DFT results

At the r2SCAN+rVV10 level, NaLiBeS2 (P3m1) shows a conventional cell volume of 80.25 Å³ and a number of formula units Z of 1.
According to r2SCAN+U, TbMnWO6 (P21) has a conventional cell volume (18 atoms) of 222.1 Å³.
At the r2SCAN+U level, orthorhombic CrVO4 (Pmn2_1, No. 31) shows a conventional cell volume (Z = 4) of 238.6 Å³.
According to SCAN+rVV10, tetragonal Ni2CuSn (I4/mmm, No. 139) has a conventional cell volume (Z = 2) of 101.5 Å³ and a volume per atom of 12.69 Å³.
At the r²SCAN level, Co6Ga2Al4ZnIn (C2/m) shows a conventional cell volume (28 atoms) of 371.9 Å³.
According to r²SCAN, hexagonal BaLa5Ir3 (P-6m2, No. 187) has a conventional cell volume of 323.4 Å³, a number of atoms in the cell of 9 and a volume per atom of 35.93 Å³.
At the r2SCAN+rVV10 level, monoclinic RbRe2O2F9 (P2/c, No. 13) shows a conventional cell volume of 401.0 Å³ and a number of atoms in the cell of 28.
At the r²SCAN level, orthorhombic YAlC (Cmcm, No. 63) shows a conventional cell volume (12 atoms) of 196.7 Å³.
According to r²SCAN, rhombohedral PdSnF6 (R-3, No. 148) has a conventional cell volume (hexagonal axes, 24 atoms) of 338.2 Å³ and a volume per atom of 14.09 Å³.
At the GFN1-xTB (tight binding) level, monoclinic InGa2AlP4 (Pm, No. 6) shows a conventional cell volume of 183.2 Å³ and a number of formula units Z of 1.
At the mBEEF level, rhombohedral Sr3TaNbO8 (R3m, No. 160) shows a conventional cell volume (hexagonal axes) of 626.3 Å³ and a number of atoms in the cell of 39.
According to GGA-PBE, monoclinic Pt3Pd5Ge8 (Pm, No. 6) has a conventional cell volume (Z = 1) of 267.6 Å³.
At the GGA-PBE level, orthorhombic AgSn8Sb (C222, No. 21) shows a conventional cell volume (Z = 2) of 576.4 Å³.
At the r²SCAN level, Fe15Pt40In (P1) shows a conventional cell volume (Z = 1) of 827.7 Å³.
At the r²SCAN level, triclinic BaGa2SiS6 (P1, No. 1) shows a conventional cell volume of 232.7 Å³ and a number of atoms in the cell of 10.
According to PET-OMat-S+D3(BJ) (machine-learned potential), rhombohedral InTe (R3m, No. 160) has a conventional cell volume (hexagonal axes, Z = 6) of 422.7 Å³ and a volume per atom of 35.23 Å³.
According to PET-OMat-S (machine-learned potential), cubic Ba2AsSbS6 (Fm-3m, No. 225) has a conventional cell volume (Z = 4) of 1001 Å³.
According to GGA-PBE, rhombohedral BiInAsSb (R3m, No. 160) has a conventional cell volume (hexagonal axes, Z = 3) of 343.7 Å³.
According to r2SCAN+rVV10, triclinic MnAlSb2O6 (P-1, No. 2) has a conventional cell volume of 285.6 Å³ and a number of formula units Z of 2.
At the r2SCAN+rVV10 level, KAg2PO4 (I-42m) shows a conventional cell volume (16 atoms) of 225.1 Å³ and a volume per atom of 14.07 Å³.
At the HSE level, hexagonal YIrAl (P-62m, No. 189) shows a conventional cell volume (9 atoms) of 171.1 Å³.
At the r²SCAN level, LiCaYF6 (P3) shows a conventional cell volume (9 atoms) of 102.5 Å³ and a volume per atom of 11.39 Å³.
At the r²SCAN level, pyrite-type ZnSe2 (Pa-3) shows a conventional cell volume of 250.8 Å³, a number of atoms in the cell of 12 and a volume per atom of 20.90 Å³.
According to r²SCAN, triclinic BaMgZn2F8 (P-1, No. 2) has a conventional cell volume (Z = 1) of 169.3 Å³ and a volume per atom of 14.11 Å³.
According to optB88-vdW, tetragonal CBrN (I4mm, No. 107) has a conventional cell volume of 149.4 Å³ and a number of formula units Z of 2.
At the PET-OMat-S (machine-learned potential) level, tetragonal LaCoSn5 (P4/mmm, No. 123) shows a conventional cell volume (Z = 1) of 171.2 Å³ and a volume per atom of 24.46 Å³.
At the MACE-MPA-0+D3(BJ) (machine-learned potential) level, tetragonal YTaO4 (P4/nbm, No. 125) shows a conventional cell volume (Z = 2) of 147.4 Å³.
At the r²SCAN level, triclinic Ba3RuP3 (P-1, No. 2) shows a conventional cell volume of 854.3 Å³ and a number of atoms in the cell of 28.
At the r2SCAN+rVV10 level, monoclinic Tl3GdP2S8 (P2_1, No. 4) shows a conventional cell volume (Z = 2) of 700.3 Å³.
At the GGA-PBEsol level, tetragonal NbTi2Ru3 (P4/mmm, No. 123) shows a conventional cell volume (Z = 1) of 87.34 Å³.
According to r2SCAN+rVV10, monoclinic RbK2In3I6 (C2/m, No. 12) has a conventional cell volume of 1039 Å³, a number of formula units Z of 2 and a volume per atom of 43.30 Å³.
According to r2SCAN+rVV10, tetragonal RbCdInBi2 (I-4m2, No. 119) has a conventional cell volume of 342.7 Å³ and a number of atoms in the cell of 10.